monoclinic V9Ir (#12) / SG4 / conventional cell volume: 260.4 Å³ / number of formula units Z: 2 / volume per atom: 13.02 Å³